| compound | symmetry | functional | zz component of the Te electric-field-gradient tensor in its principal axis system [×10²¹ V/m²] | electric field gradient asymmetry η at the tellurium nucleus |
|---|---|---|---|---|
| AgHfTeO6 | C2/c, No. 15 | DFT (r2SCAN) | 6.62 | 0.05 |